MoPt2Zn (space group P4/mmm)
functional: DFT (r2SCAN)
(ρλ)_max (worst transport axis): 14.7 ×10⁻¹⁶ Ω m²

RuPt (space group P4/mmm)
functional: DFT (r2SCAN)
remark: without LO-TO splitting
highest Γ-point phonon frequency: 204 cm⁻¹

amorphous La2Hf2O7, interstitial H
functional: hybrid DFT (HSE06)
remark: this method failed its lab check; a learned potential made the glass; the carrier often lies away from the defect
site-to-site spread (1σ) of the (+1/0) transition level above the valence band maximum: 0.42 eV
site-to-site spread (1σ) of the (0/-1) transition level above the valence band maximum: 0.56 eV

Sc$_3$Ag$_2$Zn (space group P4/mmm, No. 123)
functional: DFT (r2SCAN)
n(Sc 3d) per atom summed over filled states: 1.9
band center ε_3d − E$_F$ of occupied Sc states: -1.68 eV
n(Ag 4d) per atom summed over filled states: 9.7
band center ε_4d − E$_F$ of occupied Ag states: -5.37 eV
n(Zn 3d) per atom summed over filled states: 9.9
band center ε_3d − E$_F$ of occupied Zn states: -7.23 eV

Pb$_3$SnO$_6$ (space group R-3, No. 148), uniaxial strain ε = +2% along [11-20]
functional: DFT (r2SCAN)
frequency of the lowest Γ-point optical mode (negative values denote imaginary frequencies): 58.71 cm⁻¹
one-third of the trace of the high-frequency dielectric tensor: 6.521
directionally averaged long-wavelength refractive index: 2.554

CuGaGeS$_4$ (space group I-4, No. 82), electrons in the conduction band
functional: r2SCAN with spin–orbit coupling
maximum S²σ/τ at room temperature: 7.7 ×10¹⁰ W/(m K² s)
maximum S²σ/τ at 600 K: 22 ×10¹⁰ W/(m K² s)
maximum S²σ/τ at 900 K: 38 ×10¹⁰ W/(m K² s)

CsSrFeF$_6$ (space group Imma, No. 74)
functional: hybrid DFT (HSE06)
computed minimum direct band gap: 4.87 eV

CuGeAsS (space group R3m)
functional: DFT (r2SCAN)
Cu c-axis RMS displacement at 298 K: 0.114 Å
rms thermal displacement of Cu atoms normal to the c axis at 298 K: 0.120 Å
Ge c-axis RMS displacement at 298 K: 0.094 Å
rms thermal displacement of Ge atoms normal to the c axis at 298 K: 0.091 Å
As c-axis RMS displacement at 298 K: 0.090 Å
rms thermal displacement of As atoms normal to the c axis at 298 K: 0.092 Å

C16 Zr$_2$Fe
functional: DFT (r2SCAN)
maximum local magnetic moment: 2.26 μB
saturation magnetization: 0.32 T
abs(P(E$_F$)): 29 %
FM stabilisation energy against the most favourable competing order: 16.4 meV per magnetic atom

Ti$_3$NbSn$_2$ (space group P-3m1, No. 164)
functional: DFT (r2SCAN)
mean atoms-in-molecules (AIM) basin volume for Ti: 12.4 Å3
mean atoms-in-molecules (AIM) basin volume for Nb: 20.2 Å3
mean atoms-in-molecules (AIM) basin volume for Sn: 26.0 Å3

rutile TiO$_2$, Ag$_{Ti}$
functional: DD-RSH-CAM
zero-phonon line for hole capture in charge state -3: 2.14 eV
Franck–Condon relaxation energy on hole trapping by the -3 charge state: 0.82 eV
mean phonon energy E$_{ph}$ for capture of a hole by the -3 charge state: 76 meV
S (Huang–Rhys, lower bound) for h⁺ capture at q = -3: 10.9
classical energy barrier for hole capture by multiphonon emission at charge -3: 0.52 eV
E$_{em}$ (radiative h⁺ capture, initial charge -3): 1.31 eV

K$_2$HgGeBr$_6$ (space group R3, No. 146)
functional: r2SCAN+rVV10 shifted to the HSE06 gap
long-wavelength index of refraction: 2.30
electronic dielectric constant: 5.27
optical constant n at 589 nm: 4.09
Δn(λ → ∞): 0.026
birefringence (λ = 589 nm): 0.426
direct absorption edge (α = 1 μm⁻¹): 2.11 eV